[r²SCAN with HSE06 band edges] Ba4MgSi2N6 in Fddd, Si-on-Mg antisite defect (remark: further charges may be stable): (+2/+1) double donor level above the valence band = 1.66 eV, (+2/+1) double donor level below the conduction band = 0.90 eV, (+1/0) donor level above the valence band = 1.71 eV, (+1/0) donor level below the conduction band = 0.85 eV
[r²SCAN with HSE06 band edges] 3R-LaCuO2, Mg-for-La substitution (remark: further charges may be stable): (0/−1) acceptor level above the valence band = 0.92 eV, (0/−1) acceptor level below the conduction band = 2.95 eV
[DD-RSH-CAM] ordered Cd0.5Zn0.5Te in I-42d, H interstitial: (+1/−1) transition level above the valence band = 1.30 eV, (+1/−1) transition level below the conduction band = 1.01 eV
[HSE06] AgZnAsO4 in I-4, Li-for-Zn substitution (remark: further charges may be stable): (0/−1) acceptor level above the valence band = 0.72 eV, (0/−1) acceptor level below the conduction band = 2.09 eV
[HSE06] yttrium oxytelluride (Y2O2Te) in I4/mmm, F-for-Te substitution: (+1/0) donor level above the valence band = 1.60 eV, (+1/0) donor level below the conduction band = 0.05 eV
[HSE06] BeCN2 in I-4m2, O-for-N substitution: (+1/−1) transition level above the valence band = 2.21 eV, (+1/−1) transition level below the conduction band = 2.80 eV, (−1/−2) double acceptor level above the valence band = 4.60 eV, (−1/−2) double acceptor level below the conduction band = 0.40 eV, (−2/−3) triple acceptor level above the valence band = 4.93 eV, (−2/−3) triple acceptor level below the conduction band = 0.08 eV
[r²SCAN+rVV10 with HSE06 band edges] C11H16Cl3N5Pd in P-1, O-for-Cl substitution, Wyckoff position 2i (0.05, 0.89, 0.79): (0/−1) acceptor level above the valence band = 2.26 eV, (0/−1) acceptor level below the conduction band = 1.61 eV
[r²SCAN with HSE06 band edges] aluminium nitride (AlN) in P42/mnm, N-on-Al antisite defect: (+2/+1) double donor level above the valence band = 1.03 eV, (+2/+1) double donor level below the conduction band = 4.17 eV, (+1/0) donor level above the valence band = 2.33 eV, (+1/0) donor level below the conduction band = 2.87 eV, (0/−1) acceptor level above the valence band = 2.54 eV, (0/−1) acceptor level below the conduction band = 2.67 eV
[r²SCAN with HSE06 band edges] wolframite indium orthoniobate, N-for-O substitution, on the 4g position, fractional coordinates 0.29, 0.4, 0.06: (+3/+2) triple donor level above the valence band = 1.15 eV, (+3/+2) triple donor level below the conduction band = 3.65 eV, (0/−1) acceptor level above the valence band = 2.13 eV, (0/−1) acceptor level below the conduction band = 2.67 eV
[HSE06] Cu2SiSe3 in Cc, Si vacancy (remark: further charges may be stable): (0/−1) acceptor level above the valence band = 0.33 eV, (0/−1) acceptor level below the conduction band = 1.07 eV, (−1/−2) double acceptor level above the valence band = 0.57 eV, (−1/−2) double acceptor level below the conduction band = 0.83 eV, (−2/−3) triple acceptor level above the valence band = 1.17 eV, (−2/−3) triple acceptor level below the conduction band = 0.23 eV
[r2SCAN] β-trisilicon tetranitride in P63/m, O–P complex (O_i–P_Si): (+1/0) donor level above the valence band = 0.43 eV, (0/−1) acceptor level above the valence band = 1.09 eV
[HSE06] amorphous InGaZnO4, Se on Ga's site, mean over sites (remark: this method failed its lab check; a learned potential made the glass): (+3/+2) triple donor level above the valence band = 1.38 eV, (+3/+2) triple donor level below the conduction band = 1.31 eV, (+2/+1) double donor level above the valence band = 0.62 eV, (+2/+1) double donor level below the conduction band = 2.07 eV, (+3/+1) transition level above the valence band = 1.00 eV, (+3/+1) transition level below the conduction band = 1.69 eV
[DD-RSH-CAM] ordered SiSe0.5S1.5 in Cm, H interstitial: (+1/−1) transition level above the valence band = 2.65 eV, (+1/−1) transition level below the conduction band = 1.81 eV
[HSE06] Sr2Zn2O2SeS in P3m1, O vacancy, 1c site (2/3, 1/3, 0.94) (remark: further charges may be stable): (+2/+1) double donor level above the valence band = 1.25 eV, (+2/+1) double donor level below the conduction band = 1.85 eV, (+1/0) donor level above the valence band = 1.63 eV, (+1/0) donor level below the conduction band = 1.47 eV
[HSE06] ZnAlAsSe in R3m, Zn vacancy (remark: further charges may be stable): (−1/−2) double acceptor level above the valence band = 1.12 eV, (−1/−2) double acceptor level below the conduction band = 1.30 eV
[r²SCAN with HSE06 band edges] rutile (titanium(IV) oxide), vanadium-for-Ti substitution: (+1/0) donor level above the valence band = 1.82 eV, (+1/0) donor level below the conduction band = 1.56 eV, (0/−1) acceptor level above the valence band = 2.31 eV, (0/−1) acceptor level below the conduction band = 1.07 eV, (−1/−2) double acceptor level above the valence band = 2.86 eV, (−1/−2) double acceptor level below the conduction band = 0.52 eV
[HSE06] Sc3Ga5O12 in Ia-3d, H interstitial: (+1/−1) transition level above the valence band = 4.40 eV, (+1/−1) transition level below the conduction band = 1.04 eV
[HSE06] low quartz (silicon(IV) oxide), Mg interstitial (remark: further charges may be stable): (+2/0) transition level above the valence band = 5.68 eV, (+2/0) transition level below the conduction band = 2.13 eV
[HSE06] bixbyite diindium trioxide, Ti–Mg complex (Ti_In–Mg_In) (remark: the host may rearrange around Mg_In–Ti_In(+2)): (+2/+1) double donor level above the valence band = 0.20 eV, (+2/+1) double donor level below the conduction band = 2.40 eV
[DD-RSH-CAM] TiSn9O20 in C2/m, Al on Ti's site (remark: further charges may be stable): (0/−1) acceptor level above the valence band = 1.86 eV, (0/−1) acceptor level below the conduction band = 2.61 eV
[HSE06] platinum disulphide (PtS2) in R-3m, N-for-S substitution: (0/−1) acceptor level above the valence band = 1.41 eV, (0/−1) acceptor level below the conduction band = 0.35 eV
[r2SCAN] sphalerite-type cadmium(II) telluride, vacancy–P complex (V_Cd–P_Te) (remark: P_Te–v_Cd(+3) can rearrange into a lower defect; the host may rearrange around P_Te–v_Cd(+1); P_Te–v_Cd can rearrange into a lower defect): (+3/+1) transition level above the valence band = 0.13 eV
[r²SCAN with HSE06 band edges] Sr3MoO6 in P21/c, O vacancy, Wyckoff position 4e at (0.18, 0.05, 0.28) (remark: further charges may be stable; From another starting structure this defect rearranged the whole cell, so a lower form exists, its energies are upper limits, and its levels may be wrong): (+2/+1) double donor level above the valence band = 2.55 eV, (+2/+1) double donor level below the conduction band = 1.14 eV
[r2SCAN] wurtzite GaN in P63mc, As on N's site next to Be on Ga's site (remark: As_N–Be_Ga(+4) can rearrange into a lower defect; As_N–Be_Ga(+4) has rearranged away from the named sites; As_N–Be_Ga(+4) may not be converged; As_N–Be_Ga can rearrange into a lower defect): (+4/+2) transition level above the valence band = -0.38 eV